DFT results

β-Ag2Te, electrons as charge carriers by HSE06+SOC => thermopower S with 1e+18 carriers/cm³ at 300 K -49 uV/K, thermopower S with 1e+19 carriers/cm³ at 300 K -46 uV/K
BaSn3Te4 [Cmmm], electrons as charge carriers by HSE06+SOC => thermopower S with 1e+18 carriers/cm³ at 300 K -231 uV/K, thermopower S with 1e+19 carriers/cm³ at 300 K -109 uV/K, thermopower S with 1e+20 carriers/cm³ at 300 K -60 uV/K
BaCuS3Y [Cmcm], p-type carriers by r2SCAN+SOC => thermopower S with 1e+18 carriers/cm³ at 300 K 514 uV/K, thermopower S with 1e+19 carriers/cm³ at 300 K 319 uV/K, thermopower S with 1e+20 carriers/cm³ at 300 K 156 uV/K, thermopower S with 1e+21 carriers/cm³ at 300 K 72 uV/K
Mg2N6Ta2Ti [C2/m], p-type carriers by r2SCAN+SOC (remark: The undoped crystal's own electrons and holes change the coefficient by 10 μV/K or more up to 10¹⁸ per cm³ at 900 K, and the second set's often at heavier doping and lower temperature too. Those values hang on the gap, and on giving electrons and holes the same relaxation time. r2SCAN usually makes a gap too narrow. HSE06 gives these bands a gap of 1.65 eV) => thermopower S with 1e+18 carriers/cm³ at 300 K 485 uV/K, thermopower S with 1e+19 carriers/cm³ at 300 K 294 uV/K, thermopower S with 1e+20 carriers/cm³ at 300 K 148 uV/K, thermopower S with 1e+21 carriers/cm³ at 300 K 75 uV/K
AsNbNi [Pnma], p-type carriers by r2SCAN+SOC (remark: The undoped crystal's own electrons and holes change the coefficient by 10 μV/K or more up to 10²¹ per cm³ at 300 K, up to 10²¹ at 600 K and up to 10²¹ at 900 K, and the second set's often at heavier doping and lower temperature too. Those values, of which some even have their sign reversed, hang on the overlap, and on giving electrons and holes the same relaxation time. r2SCAN can close a real gap. HSE06 gives these bands no gap) => thermopower S with 1e+18 carriers/cm³ at 300 K 14 uV/K, thermopower S with 1e+19 carriers/cm³ at 300 K 15 uV/K, thermopower S with 1e+20 carriers/cm³ at 300 K 19 uV/K, thermopower S with 1e+21 carriers/cm³ at 300 K 30 uV/K
Ca2O7Ta2 [Cmc2_1], electrons as charge carriers by r2SCAN+SOC => thermopower S with 1e+18 carriers/cm³ at 300 K -484 uV/K, thermopower S with 1e+19 carriers/cm³ at 300 K -290 uV/K, thermopower S with 1e+20 carriers/cm³ at 300 K -116 uV/K, thermopower S with 1e+21 carriers/cm³ at 300 K -20 uV/K
KAuF4 [I4/mcm], electrons by HSE06+SOC => thermopower S with 1e+18 carriers/cm³ at 300 K -724 uV/K, thermopower S with 1e+19 carriers/cm³ at 300 K -526 uV/K, thermopower S with 1e+20 carriers/cm³ at 300 K -330 uV/K, thermopower S with 1e+21 carriers/cm³ at 300 K -145 uV/K
GeO5Y2 [C2/c], electrons as charge carriers by r2SCAN+SOC => thermopower S with 1e+18 carriers/cm³ at 300 K -399 uV/K, thermopower S with 1e+19 carriers/cm³ at 300 K -208 uV/K, thermopower S with 1e+20 carriers/cm³ at 300 K -65 uV/K
Ba2Ge [Pnma], electrons as charge carriers by HSE06+SOC => thermopower S with 1e+18 carriers/cm³ at 300 K -357 uV/K, thermopower S with 1e+19 carriers/cm³ at 300 K -174 uV/K, thermopower S with 1e+20 carriers/cm³ at 300 K -58 uV/K
BaYAgTe3 [Cmcm], electrons by HSE06+SOC => thermopower S with 1e+18 carriers/cm³ at 300 K -431 uV/K, thermopower S with 1e+19 carriers/cm³ at 300 K -238 uV/K, thermopower S with 1e+20 carriers/cm³ at 300 K -83 uV/K, thermopower S with 1e+21 carriers/cm³ at 300 K -22 uV/K
KZn(BH4)Cl2 [P21/m], electrons by r2SCAN+SOC => thermopower S with 1e+18 carriers/cm³ at 300 K -435 uV/K, thermopower S with 1e+19 carriers/cm³ at 300 K -242 uV/K, thermopower S with 1e+21 carriers/cm³ at 300 K -29 uV/K
Ba2HfS5Zn [Cmc2_1], p-type carriers by r2SCAN+SOC (remark: The undoped crystal's own electrons and holes change the coefficient by 10 μV/K or more up to 10¹⁸ per cm³ at 900 K, and the second set's often at heavier doping and lower temperature too. Those values hang on the gap, and on giving electrons and holes the same relaxation time. r2SCAN usually makes a gap too narrow. HSE06 gives these bands a gap of 1.90 eV) => thermopower S with 1e+18 carriers/cm³ at 300 K 524 uV/K, thermopower S with 1e+19 carriers/cm³ at 300 K 331 uV/K, thermopower S with 1e+20 carriers/cm³ at 300 K 168 uV/K, thermopower S with 1e+21 carriers/cm³ at 300 K 59 uV/K
Cs2Al2Si3O10 [Fdd2], electrons by r2SCAN+SOC => thermopower S with 1e+18 carriers/cm³ at 300 K -392 uV/K, thermopower S with 1e+19 carriers/cm³ at 300 K -203 uV/K, thermopower S with 1e+20 carriers/cm³ at 300 K -63 uV/K
Bi2C3O9 [I2_13], electrons as charge carriers by HSE06+SOC => thermopower S with 1e+18 carriers/cm³ at 300 K -638 uV/K, thermopower S with 1e+19 carriers/cm³ at 300 K -440 uV/K, thermopower S with 1e+20 carriers/cm³ at 300 K -244 uV/K, thermopower S with 1e+21 carriers/cm³ at 300 K -71 uV/K
rhombohedral BiI3, electrons as charge carriers by r2SCAN+SOC => thermopower S with 1e+18 carriers/cm³ at 300 K -527 uV/K, thermopower S with 1e+19 carriers/cm³ at 300 K -330 uV/K, thermopower S with 1e+20 carriers/cm³ at 300 K -149 uV/K, thermopower S with 1e+21 carriers/cm³ at 300 K -30 uV/K
Cu4MgSn [F-43m], electrons as charge carriers by r2SCAN+SOC (remark: The undoped crystal's own electrons and holes change the coefficient by 10 μV/K or more up to 10²¹ per cm³ at 300 K, up to 10²¹ at 600 K and up to 10²¹ at 900 K, and the second set's often at heavier doping and lower temperature too. Those values, of which some even have their sign reversed, hang on the overlap, and on giving electrons and holes the same relaxation time. r2SCAN can close a real gap. HSE06 gives these bands no gap) => thermopower S with 1e+18 carriers/cm³ at 300 K 6 uV/K, thermopower S with 1e+19 carriers/cm³ at 300 K 6 uV/K, thermopower S with 1e+20 carriers/cm³ at 300 K 5 uV/K, thermopower S with 1e+21 carriers/cm³ at 300 K 3 uV/K
ordered Sr0.25Ca0.75S [Cmmm], electrons as charge carriers by HSE06+SOC => thermopower S with 1e+18 carriers/cm³ at 300 K -495 uV/K, thermopower S with 1e+19 carriers/cm³ at 300 K -300 uV/K, thermopower S with 1e+20 carriers/cm³ at 300 K -126 uV/K, thermopower S with 1e+21 carriers/cm³ at 300 K -31 uV/K
CuFNb2O6Sr [I-4m2], p-type carriers by HSE06+SOC (remark: The holes are so heavy that they may hop rather than move in bands, which the calculation assumes) => thermopower S with 1e+18 carriers/cm³ at 300 K 712 uV/K, thermopower S with 1e+19 carriers/cm³ at 300 K 514 uV/K, thermopower S with 1e+20 carriers/cm³ at 300 K 317 uV/K, thermopower S with 1e+21 carriers/cm³ at 300 K 130 uV/K
BBi3O9Te [P6_3], electrons as charge carriers by HSE06+SOC => thermopower S with 1e+18 carriers/cm³ at 300 K -505 uV/K, thermopower S with 1e+19 carriers/cm³ at 300 K -309 uV/K, thermopower S with 1e+20 carriers/cm³ at 300 K -133 uV/K, thermopower S with 1e+21 carriers/cm³ at 300 K -25 uV/K
BBaFO3Zn [P-6], electrons as charge carriers by HSE06+SOC => thermopower S with 1e+18 carriers/cm³ at 300 K -402 uV/K, thermopower S with 1e+19 carriers/cm³ at 300 K -212 uV/K, thermopower S with 1e+20 carriers/cm³ at 300 K -68 uV/K
BDyPt3 [P4mm], electrons as charge carriers by r2SCAN+SOC (remark: The undoped crystal's own electrons and holes change the coefficient by 10 μV/K or more up to 10²¹ per cm³ at 300 K, up to 10²¹ at 600 K and up to 10²¹ at 900 K, and the second set's often at heavier doping and lower temperature too. Those values hang on the overlap, and on giving electrons and holes the same relaxation time. r2SCAN can close a real gap. In the DFT code and without spin-orbit coupling, HSE06 gives these bands no gap) => thermopower S with 1e+18 carriers/cm³ at 300 K -1 uV/K, thermopower S with 1e+19 carriers/cm³ at 300 K -1 uV/K, thermopower S with 1e+20 carriers/cm³ at 300 K -1 uV/K, thermopower S with 1e+21 carriers/cm³ at 300 K -3 uV/K
As4Ca5 [Cmce], p-type carriers by HSE06+SOC => thermopower S with 1e+18 carriers/cm³ at 300 K 453 uV/K, thermopower S with 1e+19 carriers/cm³ at 300 K 259 uV/K, thermopower S with 1e+20 carriers/cm³ at 300 K 94 uV/K, thermopower S with 1e+21 carriers/cm³ at 300 K 29 uV/K
F6HfMg [R-3], electrons as charge carriers by r2SCAN+SOC (remark: The electrons are so heavy that they may hop rather than move in bands, which the calculation assumes) => thermopower S with 1e+18 carriers/cm³ at 300 K -876 uV/K, thermopower S with 1e+19 carriers/cm³ at 300 K -678 uV/K, thermopower S with 1e+20 carriers/cm³ at 300 K -479 uV/K, thermopower S with 1e+21 carriers/cm³ at 300 K -280 uV/K
Ag2In2S5Zn [Cm], electrons as charge carriers by r2SCAN+SOC (remark: The undoped crystal's own electrons and holes change the coefficient by 10 μV/K or more up to 10¹⁸ per cm³ at 900 K, and the second set's often at heavier doping and lower temperature too. Those values hang on the gap, and on giving electrons and holes the same relaxation time. r2SCAN usually makes a gap too narrow. HSE06 gives these bands a gap of 1.25 eV) => thermopower S with 1e+18 carriers/cm³ at 300 K -252 uV/K, thermopower S with 1e+19 carriers/cm³ at 300 K -95 uV/K, thermopower S with 1e+20 carriers/cm³ at 300 K -27 uV/K
orthorhombic CaO3Zr, p-type carriers by HSE06+SOC => thermopower S with 1e+18 carriers/cm³ at 300 K 644 uV/K, thermopower S with 1e+19 carriers/cm³ at 300 K 447 uV/K, thermopower S with 1e+20 carriers/cm³ at 300 K 263 uV/K, thermopower S with 1e+21 carriers/cm³ at 300 K 138 uV/K
Ba2CaO6Se [Fm-3m], p-type carriers by HSE06+SOC => thermopower S with 1e+18 carriers/cm³ at 300 K 758 uV/K, thermopower S with 1e+19 carriers/cm³ at 300 K 560 uV/K, thermopower S with 1e+20 carriers/cm³ at 300 K 364 uV/K, thermopower S with 1e+21 carriers/cm³ at 300 K 177 uV/K
C2Ca [I4/mmm], electrons as charge carriers by HSE06+SOC => thermopower S with 1e+18 carriers/cm³ at 300 K -469 uV/K, thermopower S with 1e+19 carriers/cm³ at 300 K -274 uV/K, thermopower S with 1e+20 carriers/cm³ at 300 K -106 uV/K, thermopower S with 1e+21 carriers/cm³ at 300 K -25 uV/K
O7P2PdSr [Imma], electrons as charge carriers by r2SCAN+SOC (remark: The undoped crystal's own electrons and holes change the coefficient by 10 μV/K or more up to 10¹⁸ per cm³ at 600 K and up to 10²⁰ at 900 K, and the second set's often at heavier doping and lower temperature too. Those values, of which some even have their sign reversed, hang on the gap, and on giving electrons and holes the same relaxation time. r2SCAN usually makes a gap too narrow. HSE06 gives these bands a gap of 2.55 eV; The electrons are so heavy that they may hop rather than move in bands, which the calculation assumes) => thermopower S with 1e+18 carriers/cm³ at 300 K -691 uV/K, thermopower S with 1e+19 carriers/cm³ at 300 K -493 uV/K, thermopower S with 1e+20 carriers/cm³ at 300 K -295 uV/K, thermopower S with 1e+21 carriers/cm³ at 300 K -105 uV/K
La2Te4O11 [C2/c], electrons by HSE06+SOC => thermopower S with 1e+18 carriers/cm³ at 300 K -644 uV/K, thermopower S with 1e+19 carriers/cm³ at 300 K -446 uV/K, thermopower S with 1e+20 carriers/cm³ at 300 K -248 uV/K, thermopower S with 1e+21 carriers/cm³ at 300 K -59 uV/K
BeS2Zn [Pmn2_1], p-type carriers by HSE06+SOC => thermopower S with 1e+18 carriers/cm³ at 300 K 542 uV/K, thermopower S with 1e+19 carriers/cm³ at 300 K 344 uV/K, thermopower S with 1e+20 carriers/cm³ at 300 K 150 uV/K, thermopower S with 1e+21 carriers/cm³ at 300 K 41 uV/K
ordered Mg0.25Hg0.5Cd0.25Se [I-42m], electrons as charge carriers by r2SCAN+SOC (remark: The undoped crystal's own electrons and holes change the coefficient by 10 μV/K or more up to 10¹⁸ per cm³ at 900 K, and the second set's often at heavier doping and lower temperature too. Those values hang on the gap, and on giving electrons and holes the same relaxation time. r2SCAN usually makes a gap too narrow. HSE06 gives these bands a gap of 1.03 eV) => thermopower S with 1e+18 carriers/cm³ at 300 K -180 uV/K, thermopower S with 1e+19 carriers/cm³ at 300 K -59 uV/K
InNb3O9 [P2_1], p-type carriers by r2SCAN+SOC (remark: The holes are so heavy that they may hop rather than move in bands, which the calculation assumes) => thermopower S with 1e+18 carriers/cm³ at 300 K 766 uV/K, thermopower S with 1e+19 carriers/cm³ at 300 K 568 uV/K, thermopower S with 1e+20 carriers/cm³ at 300 K 370 uV/K, thermopower S with 1e+21 carriers/cm³ at 300 K 177 uV/K